Ni₄MnGeO₈ (F4̄3m, No. 216) was studied in r2SCAN meta-GGA (remark: another spin order may be lower), where its net magnetic moment equals 10.99 μB per formula unit.
Ti₄AlSb₂ (I4/mcm, No. 140) was studied in r2SCAN meta-GGA (remark: the magnetic order is undecided), where its net magnetic moment equals 3.73 μB per formula unit.
FePbGe (Ima2, No. 46) was studied in MS-PBEl (remark: another spin order may be lower), where its net magnetic moment equals 2.37 μB per formula unit.
Within r²SCAN+rVV10, K₂HgSiTe₄ (I4̄2m, No. 121) is found to have a net magnetic moment of 0.00 μB per formula unit.
CsGdZnTe₃ (Cmcm, No. 63) was studied in BLYP (remark: in its own antiferromagnetic order), where its net magnetic moment equals 0.00 μB per formula unit.
Within r²SCAN+rVV10, As₂TeSe₂ (P2₁/c, No. 14) is found to have a net magnetic moment of 0.00 μB per formula unit.
CoNiAl₂ (P4/mmm, No. 123) was studied in LAK, where its net magnetic moment equals 0.90 μB per formula unit.
Within DFT (PBEsol), MnFeNi₂ (I4/mmm, No. 139) (remark: another spin order may be lower) is found to have a net magnetic moment of 7.34 μB per formula unit.
FeAu8 (I4/mmm) was studied in r2SCAN meta-GGA, where its net magnetic moment equals 0.00 μB per formula unit.
Within r²SCAN+rVV10, YSe2S (Cmcm) is found to have a net magnetic moment of 0.00 μB per formula unit.
rock-salt lanthanum nitride (Fm3̄m, No. 225) was studied in r2SCAN meta-GGA, where its net magnetic moment equals 0.00 μB per formula unit.
L10 FeNi₂Ga was studied in v2-sregTM, where its net magnetic moment equals 3.34 μB per formula unit.